DFT results

crystal; symmetry; method; volume [Å³ per atom]
Sr2Ni4BiSb3; #115; r²SCAN; 21.2